Computed values

Rh2Si (Pnma); MS2; formation energy -0.67 eV/atom
NaLiZnTe2 (P3m1); PBEsol; formation energy -0.74 eV/atom
monoclinic ordered Al0.5Ga0.5Se (Cm); LDA; formation energy -0.64 eV/atom
Sc12Cu6Sn (Im-3); r²SCAN; formation energy -0.25 eV/atom
TlInSn2Cl8 (P-1); r²SCAN+rVV10; formation energy -1.28 eV/atom
TiW2Sn (Ama2); HSE06 (remark: doubtful: it includes the strain energy of another functional's geometry); formation energy 0.01 eV/atom
triclinic NaTa7Nb2C9 (P1); r²SCAN; formation energy -0.54 eV/atom
tetragonal ZrAu2 (I4/mmm); revPBE+D3; formation energy -0.62 eV/atom
rhombohedral CdSn4(PO4)6 (R-3); r²SCAN; formation energy -2.18 eV/atom
tetragonal Zr3Rh2 (P4/mmm); r²SCAN; formation energy -0.66 eV/atom
monoclinic TaMoO (C2); r²SCAN; formation energy -1.34 eV/atom
tetragonal ordered Hf0.25Zr0.75TaN (I4mm); HSE06; formation energy -1.22 eV/atom
tetragonal Rb2RhF5 (P4/mmm); r²SCAN; formation energy -2.48 eV/atom
hexagonal Fe6Ge2Si (P-62m); r²SCAN; formation energy -0.08 eV/atom
tetragonal Ni2AuIn (I-4m2); r²SCAN; formation energy -0.03 eV/atom
cubic IrRhAl2 (Fm-3m); optB88-vdW; formation energy -1.05 eV/atom